LaLuCo2Si2 (Imma) | PBEsol+DMFT | Sommerfeld constant: 6.084 mJ/(mol K²)
AgZr2Al (P4/mmm) | PET-OMAD-S (machine-learned potential) | frequency of the lowest Γ-point optical mode (negative values denote imaginary frequencies): 103.9 cm^-1 | linear CTE α_avg (300 K): 7.458 ppm/K | mean Gruneisen parameter ⟨γ⟩ (300 K): 1.096 | molar heat capacity at constant pressure and 300 K: 94.48 J/(mol K) | S(298.15 K): 135.84 J/(mol K)
Zr4Ru (R-3m) | PBEsol+DMFT | Sommerfeld constant: 10.675 mJ/(mol K²)
La2PtSn3 (Cm) | r2SCAN meta-GGA | ΔE_hull: 70 meV atom⁻¹ | E_coh per atom: 4.77 eV/atom | DOS at EF: 0.36 per eV per atom | band-structure Sommerfeld coefficient γ_band: 5.10 mJ/(mol K²) | mass per unit volume: 8.62 g/cc | formation enthalpy with spin-orbit coupling: -0.879 eV/atom
HfRh4Ga3 (P4/mmm) | r2SCAN meta-GGA | ΔE_hull: 2 meV atom⁻¹ | E_coh per atom: 5.43 eV/atom | DOS at EF: 0.35 per eV per atom | band-structure Sommerfeld coefficient γ_band: 6.64 mJ/(mol K²) | mass per unit volume: 11.51 g/cc | formation enthalpy with spin-orbit coupling: -0.850 eV/atom
C40 TaSi2 (P6222) | r2SCAN, harmonic | ratio of upper to lower edge energy of the lowest-energy phonon gap with the r2SCAN meta-GGA (taken as 1 if gapless): 1.08 | ZPVE (r²SCAN): 48.5 meV atom⁻¹ | DFT (r2SCAN) vibrational entropy at T = 298 K: 69.3 J/(mol K) [measured: standard entropy = 75.3 J/(mol K) (hexagonal, 298 K)]
ZnPdO3 (R-3) | r2SCAN meta-GGA | constant-volume heat capacity (Cv, 50 K): 12.5 J/(mol K) | constant-volume heat capacity (Cv, 100 K): 36.0 J/(mol K) | constant-volume heat capacity (Cv, 200 K): 73.0 J/(mol K) | constant-volume heat capacity (Cv, 298 K): 94.0 J/(mol K) | constant-volume heat capacity (Cv, 600 K): 115.5 J/(mol K) | constant-volume heat capacity (Cv, 1000 K): 121.0 J/(mol K)
La2O(CN2)2 (C2/c) | r2SCAN meta-GGA | constant-volume heat capacity (Cv, 50 K): 29.7 J/(mol K) | constant-volume heat capacity (Cv, 100 K): 79.2 J/(mol K) | constant-volume heat capacity (Cv, 200 K): 132.3 J/(mol K) | constant-volume heat capacity (Cv, 298 K): 157.5 J/(mol K) | constant-volume heat capacity (Cv, 600 K): 191.7 J/(mol K) | constant-volume heat capacity (Cv, 1000 K): 207.9 J/(mol K)